DFT (LDA) gives orthorhombic Pb3SSe2 [Immm, No. 71] a unit-cell volume (12 atoms) of 314.2 Å³.
DFT (r2SCAN) predicts that tetragonal VCrNi8 [P4/m, No. 83] has a unit cell volume (10 atoms) of 106.3 Å³ and a volume per atom of 10.63 Å³.
LAK predicts that LiAgB2S4 [I-4] has a unit cell volume of 255.7 Å³, a number of formula units Z of 2 and a volume per atom of 15.98 Å³.
DFT (PBEsol) gives monoclinic TiTaC2 [C2/m, No. 12] a unit-cell volume of 167.8 Å³ and a number of formula units Z of 4.
DFT (PBEsol) predicts that orthorhombic Ta3W2Ti [Cmm2, No. 35] has a unit-cell volume (12 atoms) of 200.8 Å³ and a volume per atom of 16.74 Å³.
hybrid DFT (HSE06) gives monoclinic Ag6Al [C2/m, No. 12] a unit cell volume of 242.1 Å³, a number of atoms in the cell of 14 and a volume per atom of 17.29 Å³.
PET-OMat-S (machine-learned potential) predicts that tetragonal KYCr2O6 [P4/mmm, No. 123] has a conventional cell volume of 112.8 Å³ and a number of formula units Z of 1.
HISS+SOC predicts that cubic PoO2 [Fm-3m, No. 225] has a cell volume V of 158.2 Å³ and a number of formula units Z of 4.
PET-OMat-S (machine-learned potential) gives NaLiNb2O6 [R3] a cell volume V (hexagonal axes) of 359.5 Å³ and a number of atoms in the cell of 30.
rVV10 gives orthorhombic LiTlO [Pmmn, No. 59] a cell volume V of 102.1 Å³ and a number of formula units Z of 2.
DFT (LDA) gives BiSbTe3 [P2/m] a unit cell volume (10 atoms) of 319.4 Å³.
DFT (PBEsol) predicts that In2Si2O7 [Fd-3m] has a unit cell volume (88 atoms) of 843.2 Å³.
DFT (r2SCAN) predicts that tetragonal RbNaPdH2 [P4/nmm, No. 129] has a unit cell volume (10 atoms) of 190.7 Å³ and a volume per atom of 19.07 Å³.
PET-OMAD-S (machine-learned potential) predicts that monoclinic HfZrV2C3N [P2/m, No. 10] has a conventional cell volume (Z = 2) of 165.4 Å³ and a volume per atom of 10.34 Å³.
DFT (r2SCAN) gives IrBe5 [F-43m] a cell volume of 208.8 Å³ and a number of formula units Z of 4.
r2SCAN+rVV10 gives tetragonal SrAg2Sn2 [I4/mmm, No. 139] a volume of the unit cell (Z = 2) of 252.0 Å³ and a volume per atom of 25.20 Å³.
r2SCAN+rVV10 predicts that triclinic C11H6F5NO2 [P-1, No. 2] has a unit-cell volume (Z = 2) of 506.5 Å³.
DFT (r2SCAN) predicts that La2FeRhSi4 [Amm2] has a unit cell volume of 302.1 Å³ and a number of atoms in the cell of 16.
HISS predicts that Cd4SeTe3 [P4/mmm] has a unit-cell volume of 213.2 Å³, a number of formula units Z of 1 and a volume per atom of 26.64 Å³.
DFT (PBEsol) predicts that AuCuInBi [P3m1] has a conventional cell volume (4 atoms) of 85.56 Å³.
PET-OMat-S (machine-learned potential) predicts that LiNbCl6 [R-3] has a volume of the conventional unit cell (hexagonal axes) of 621.1 Å³ and a number of formula units Z of 3.
DFT (PBEsol) gives cubic LiCdPdSn [F-43m, No. 216] a unit cell volume of 274.5 Å³, a number of formula units Z of 4 and a volume per atom of 17.15 Å³.
DFT (PBEsol) predicts that rhombohedral Co2AgCu2 [R-3m, No. 166] has a cell volume (hexagonal axes, 15 atoms) of 182.6 Å³.
hybrid DFT (HSE06) predicts that CrVO3 [R-3] has a volume of the unit cell (hexagonal axes, Z = 6) of 295.2 Å³.